Calculated properties

## Y2MgPt3Si4 [P-4m2]
r²SCAN results
ΔHf: -1.04 eV atom⁻¹

## Pd6Au5Te [Immm, No. 71]
r²SCAN results
volume per atom: 16.7 Å³/atom

## ordered Zr0.5Ti0.5Ga [P4/mmm, No. 123]
r²SCAN results
real permittivity ε′ at 633 nm: 1.2
imaginary permittivity ε″ at 633 nm: 17

## β-Si3N4 [P63/m], P on Si's site next to Si on N's site
PBE0 results
remark: P_Si–Si_N(+2) can rearrange into a lower defect; the host may rearrange around P_Si–Si_N(+2); P_Si–Si_N can rearrange into a lower defect
binding energy of the complex (isolated defects minus complex) for P_Si^{+} + Si_N^{+} → (P_Si–Si_N)^{2+}: 0.38 eV

## Re3Hf on amorphous HfO2
r2SCAN with HSE06 band edges results
remark: a learned potential made the glass; doubtful
EF − Ev at the interface: 4.09 eV

## TaCo4Ga3(101) surface [I4/mmm, No. 139], Ga-terminated, with Co, Ga, Co and Ta beneath
r²SCAN results
work function Φ: 4.69 eV

## Sn3NO4F3 [R3, No. 146]
GGA-PBEsol results
lowest ω_opt(Γ) (< 0 if imaginary): 46.06 cm-1
average electronic part of the relative permittivity: 3.720
isotropically averaged refractive index n(λ → ∞): 1.929

## KSr(BH4)3 [Pna21, No. 33]
r²SCAN results
remark: signs depend on the cell's orientation
d31 (SHG): -0.07 pm/V
d33 (SHG): 0.04 pm/V
d32 (SHG): 0.01 pm/V

## Ca3ZnON2 [P4/mmm, No. 123]
r²SCAN results
remark: without LO-TO splitting
highest Γ-point phonon frequency: 698 cm-1

## Ag2Cu2InSn [I4mm]
GGA-PBEsol results
remark: without LO-TO splitting
highest Γ-point phonon frequency: 182 cm-1

## Ba3Pd4Si4 [Immm, No. 71]
r²SCAN results
CIE 1976 lightness: 78
CIE a*: -2
colour coordinate b*: 18
colour coordinate C* (CIELAB): 18

## Rh4SiP [R-3m, No. 166]
r²SCAN results
Rh 4d partial density of states at the Fermi level per eV per Rh atom: 0.46
Si 3p partial density of states at the Fermi level per eV per Si atom: 0.19
P 3p partial density of states at the Fermi level per eV per P atom: 0.20

## Fe3Pd3Pt2 [Cmmm]
r²SCAN results
elastic constant C44: 92.7 GPa
elastic constant C55: 108 GPa
elastic constant C66: 98.4 GPa

## FeAuSn2 [P-3m1]
r²SCAN results
unscreened free-carrier plasma energy ħω_p: 5.29 eV
first (lowest) plasmon energy: 14.05 eV
localised surface plasmon Q factor (−ε1/ε2) for 633 nm light: 0.33
solar absorptance αs (opaque): 33 %
daylight transmittance of a 10 nm film: 17 %
mean interband ε″ (800–2500 nm): 43

## InGaWO6 [P-31c, No. 163], -1% uniaxial deformation along [0001]
HSE results
volume per atom: 11.3 Å³/atom

## Li4Mg2Cd2Bi3Sb [Fmm2, No. 42]
GGA-PBEsol results
remark: doubtful: the gap is so narrow that the bands may be crossed or inverted
calculated band gap: 0.04 eV

## ScMg2Ag2 [Cmmm, No. 65]
r²SCAN results
unscreened free-carrier plasma energy ħω_p: 5.45 eV
lowest bare plasma energy over all polarisations: 5.20 eV
first (lowest) plasmon energy: 10.52 eV
localised surface plasmon Q factor (−ε1/ε2) for 633 nm light: 0.32
solar absorptance αs (opaque): 32 %
daylight transmittance of a 10 nm film: 27 %

## Y3Zn4In2 [C2/m]
r²SCAN results
NN Zn–Zn separation: 2.50 Å
dNN(Zn–In): 2.69 Å
dNN(Y–Zn): 3.01 Å

## YNi2Zn4 [I4/mmm, No. 139]
SevenNet-l3i5 (machine-learned potential) results
lowest ω_opt(Γ) (< 0 if imaginary): 75.51 cm-1

## ZrTi2Ni2Pd2As4 [Pm, No. 6]
r²SCAN results
worst-axis resistivity scaling figure of merit ρ0 × λ: 144 ×10⁻¹⁶ Ω m²

## Ga2AlCrS6 [C2/c]
r²SCAN results
AFM–PM transition temperature TN: 20 K
T_ord (mean field): 52 K
paramagnetic Curie temperature θp: 39 K
bandwidth of the spin-wave dispersion: 19 meV
maximum spin wave speed c_max: 1.2 km/s
minimum magnon velocity v_min: 0.85 km/s

## rhombohedral MoB2(10-14)/orthorhombic Ba3P4(010)
r2SCAN+rVV10 results
closest atomic contact across the interface: 1.98 Å
interface dipole: 2.26 eV

## La3Zn2 [I4/mmm, No. 139]
HSE results
volume per atom: 29.5 Å³/atom

## HoBi2O4Cl [P4/mmm, No. 123]
r²SCAN results
vibrational free energy at 50 K: 48 meV per atom
vibrational free energy at 100 K: 45 meV per atom
vibrational free energy at 200 K: 30 meV per atom
vibrational free energy at 298 K: 6 meV per atom
vibrational free energy at 600 K: -107 meV per atom
vibrational free energy at 1000 K: -314 meV per atom